Within hybrid DFT (HSE06), copper(I) ferrite (CuFeO2) in I4_1/a, No. 88 is found to have a magnetic moment of 0.00 μB per formula unit.

Within DFT (r2SCAN), BaSrAm2O6 in P2_1/m, No. 11 is found to have a total magnetic moment of 0.00 μB/formula unit.

Within DFT (r2SCAN), Ca3ZnMnO6 in R-3c, No. 167 is found to have a total spin moment per formula unit of 0.00 μB.

Within WC, Fe4NiAl5 in P4/mmm (remark: another spin order may be lower) is found to have a magnetic moment per formula unit of 2.18 μB.

CuMgCrTe3 in C2/m, No. 12 was studied in r²SCAN+rVV10 (remark: the magnetic order is undecided), where its magnetic moment equals 0.00 μB per formula unit.

TiMnGe in P-62m, No. 189 was studied in DFT-PBEsol, where its net moment equals 0.00 μB per formula unit.

Sn2CrTe6 in C2/m, No. 12 was studied in r²SCAN+rVV10 (remark: another spin order may be lower), where its magnetic moment per formula unit equals 2.65 μB.

Within MS2, WReSe2Te2 in P-6m2, No. 187 is found to have a net moment of 0.00 μB per formula unit.